NP-LaPdSn (100) surface, outermost layer La, subsurface Sn by r2SCAN => WF 2.39 eV
BaCa$_{8}$Sr$_{4}$ (110) surface (space group C2/m), 5.2 Å thick film by HSE12 => WF 2.59 eV